DFT results

| crystal | symmetry | functional | result |
|---|---|---|---|
| trigonal NaNiIrF6 | #163 | r2SCAN+U | conventional cell volume 232.4 Å³; number of atoms in the cell 18 |
| zinc-blende SiGe | - | SevenNet-l3i5 (machine-learned potential) | conventional cell volume 174.9 Å³; number of formula units Z 4 |
| triclinic Ag16Zn8MoSi7O32 | #1 | r2SCANh | conventional cell volume 850.6 Å³; number of atoms in the cell 64; volume per atom 13.29 Å³ |
| tetragonal Sr3Pd4Pt2Zn6 | #139 | r2SCAN+rVV10 | conventional cell volume 580.2 Å³; number of formula units Z 2 |
| orthorhombic Mo2WN6 | #21 | BEEF-vdW | conventional cell volume 378.7 Å³; number of formula units Z 2; volume per atom 21.04 Å³ |
| monoclinic Pb8Ti15TcO39N | #8 | r2SCANh | conventional cell volume (Z = 2) 1748 Å³ |
| tetragonal YC2 | I4/mmm | PBEsol | conventional cell volume 80.78 Å³; number of atoms in the cell 6 |
| orthorhombic Zr3SnB | #63 | r2SCAN | conventional cell volume 397.6 Å³; number of formula units Z 4 |
| BiMg4Al5Te10 | P1 | r2SCAN+rVV10 | conventional cell volume (20 atoms) 646.0 Å³ |
| tetragonal MgPdAu6 | #139 | r2SCAN | conventional cell volume (16 atoms) 272.9 Å³; volume per atom 17.06 Å³ |
| C2H8ClNOGe | P-1 | r2SCAN+D3(BJ) | conventional cell volume (28 atoms) 307.9 Å³; volume per atom 11.00 Å³ |
| rhombohedral MoCl3 | #167 | r2SCANh | conventional cell volume (hexagonal axes) 541.8 Å³; number of atoms in the cell 24 |